Calculated properties

barium magnesium sulfide Ba2MgS3 (space group Pnma), mobile holes (h⁺) by r2SCAN + spin-orbit coupling → S at carrier concentration 1e+18 cm⁻³ and T = 900 K 730 μV/K, S at carrier concentration 1e+19 cm⁻³ and T = 900 K 532 μV/K, S at carrier concentration 1e+20 cm⁻³ and T = 900 K 336 μV/K, S at carrier concentration 1e+21 cm⁻³ and T = 900 K 157 μV/K
Sr2MnAsO6 (space group I4/m), calculated at 300 K by r2SCAN+U → lattice thermal conductivity 5.3 W/mK, lattice thermal conductivity κl in the absence of isotopic disorder 5.3 W/mK, lattice contribution to the thermal conductivity with 100 nm grains 4.1 W/mK, lattice component of thermal diffusivity 1.9 mm²/s, volumetric heat capacity at constant volume 2.87 MJ/(m³ K), heat-capacity-weighted mean anharmonic linewidth relative to frequency (%) 2.6